CoGeLa in Pnma | r2SCAN | lanthanum 5d density of states at the Fermi energy per eV per lanthanum atom: 0.29 | lanthanum 4f density of states at the Fermi energy per eV per lanthanum atom: 0.075 | cobalt 3d density of states at the Fermi energy per eV per cobalt atom: 0.66 | germanium 4s density of states at the Fermi energy per eV per germanium atom: 0.015 | germanium 4p density of states at the Fermi energy per eV per germanium atom: 0.25
In₃IrSc₄ in P4/mmm | r2SCAN | scandium 3d density of states at the Fermi energy per eV per scandium atom: 0.62 | iridium 5d density of states at the Fermi energy per eV per iridium atom: 0.30 | indium 5s density of states at the Fermi energy per eV per indium atom: 0.022 | indium 5p density of states at the Fermi energy per eV per indium atom: 0.18
Ca₆MgPd₂ in Immm | r2SCAN | calcium 3d density of states at the Fermi energy per eV per calcium atom: 0.57 | palladium 4d density of states at the Fermi energy per eV per palladium atom: 0.093
W3FeB3 in Cmcm | r2SCAN | tungsten 5d density of states at the Fermi energy per eV per tungsten atom: 0.48 | iron 3d density of states at the Fermi energy per eV per iron atom: 0.81 | boron 2p density of states at the Fermi energy per eV per boron atom: 0.072
Co₂InLa₆ in Immm | r2SCAN | lanthanum 5d density of states at the Fermi energy per eV per lanthanum atom: 0.92 | lanthanum 4f density of states at the Fermi energy per eV per lanthanum atom: 0.092 | cobalt 3d density of states at the Fermi energy per eV per cobalt atom: 0.63 | indium 5s density of states at the Fermi energy per eV per indium atom: 0.053 | indium 5p density of states at the Fermi energy per eV per indium atom: 0.62
La3Rh4Bi2Sb2 in P-3m1 | r2SCAN | lanthanum 5d density of states at the Fermi energy per eV per lanthanum atom: 0.31 | lanthanum 4f density of states at the Fermi energy per eV per lanthanum atom: 0.070 | rhodium 4d density of states at the Fermi energy per eV per rhodium atom: 0.46 | bismuth 6s density of states at the Fermi energy per eV per bismuth atom: 0.023 | bismuth 6p density of states at the Fermi energy per eV per bismuth atom: 0.60 | antimony 5s density of states at the Fermi energy per eV per antimony atom: 0.021
CuPd₂Y₈ in C2/m | r2SCAN | yttrium 4d density of states at the Fermi energy per eV per yttrium atom: 1.03 | palladium 4d density of states at the Fermi energy per eV per palladium atom: 0.17 | copper 3d density of states at the Fermi energy per eV per copper atom: 0.18
Ge₂RhZr₂ in C2/m | r2SCAN | zirconium 4d density of states at the Fermi energy per eV per zirconium atom: 0.62 | rhodium 4d density of states at the Fermi energy per eV per rhodium atom: 0.47 | germanium 4s density of states at the Fermi energy per eV per germanium atom: 0.008 | germanium 4p density of states at the Fermi energy per eV per germanium atom: 0.14
LaPd₂SbSn in P4/nmm | r2SCAN | antimony 5p density of states at the Fermi energy per eV per antimony atom: 0.38
Ba₄In₃Sn in Pmm2 | r2SCAN | barium 5d density of states at the Fermi energy per eV per barium atom: 0.47 | indium 5s density of states at the Fermi energy per eV per indium atom: 0.018 | indium 5p density of states at the Fermi energy per eV per indium atom: 0.81 | tin 5s density of states at the Fermi energy per eV per tin atom: 0.004 | tin 5p density of states at the Fermi energy per eV per tin atom: 0.25
Ba₂S₅SbSn in Cmc2₁ | r²SCAN+rVV10 | barium 5d density of states at the Fermi energy per eV per barium atom: 0.068 | tin 5s density of states at the Fermi energy per eV per tin atom: 0.15 | tin 5p density of states at the Fermi energy per eV per tin atom: 0.079 | antimony 5s density of states at the Fermi energy per eV per antimony atom: 0.005 | antimony 5p density of states at the Fermi energy per eV per antimony atom: 0.70 | sulfur 3p density of states at the Fermi energy per eV per sulfur atom: 0.10
Cs2In3 in I4/mmm | r2SCAN | indium 5s density of states at the Fermi energy per eV per indium atom: 0.010 | indium 5p density of states at the Fermi energy per eV per indium atom: 0.037